{"formula": "Mg₂AlNO₂", "sg": "Cmc2₁", "xc": "GGA-PBEsol", "conventional cell volume [Å³]": 275.5, "number of atoms in the cell": 24}
{"formula": "V₆WSn", "sg": "Pm3̄", "xc": "WC", "conventional cell volume [Å³]": 114.4, "number of atoms in the cell": 8}
{"formula": "Al₂B₄N₃Sb₃", "sg": "Amm2", "xc": "r2SCAN+rVV10", "conventional cell volume (Z = 2) [Å³]": 402.0, "volume per atom [Å³]": 16.75}
{"formula": "MnCr3S6", "sg": "R3", "xc": "r²SCAN", "conventional cell volume (hexagonal axes, 30 atoms) [Å³]": 520.8}